Calculated properties

r²SCAN with spin–orbit coupling run on tetragonal BeHgS₂ [I4̄2d], electrons as charge carriers finished: maximum PF/τ at 300 K = 2.0 ×10¹⁰ W/(m K² s), maximum PF/τ at 600 K = 5.4 ×10¹⁰ W/(m K² s), maximum PF/τ at 900 K = 13 ×10¹⁰ W/(m K² s)
r²SCAN run on orthorhombic Ni₅Si₃Y [Pnma] finished: per-atom electron population of the occupied Y(4d) states = 2.4, occupied Y 4d band center relative to the Fermi level = -3.11 eV, per-atom electron population of the occupied Ni(3d) states = 8.9, occupied Ni 3d band center relative to the Fermi level = -2.38 eV, per-atom electron population of the occupied Si(3p) states = 3.1, occupied Si 3p band center relative to the Fermi level = -4.16 eV